Simulation summary

compound; space group; functional; hull distance [meV/atom]; E_coh per atom [eV atom⁻¹]; density of states at the Fermi energy [per eV per atom]; γ_band [mJ/(mol K²)]; ρ_calc [g/cm^3]; energy of formation including the spin-orbit interaction [eV atom⁻¹]
hexagonal Co-Ni-Pt compound Co₄NiPt; P6/mmm; r²SCAN; 52; 4.91; 0.66; 9.36; 11.51; -0.030